Simulation summary

r2SCAN+rVV10 run on rhombohedral La3FeBi (R3m), 57Fe Mössbauer effect finished: Fe IS vs. α-Fe = -0.32 mm/s, QS(Fe) = -0.16 mm/s, iron electric field gradient (V_zz) = -0.99 ×10²¹ V/m², Fe quadrupolar asymmetry parameter η_Q = 0.00
r2SCAN run on ZrFeIrAl (F-43m), 57Fe Mössbauer spectrum finished: Fe IS vs. α-Fe = 0.34 mm/s, QS(Fe) = 0.00 mm/s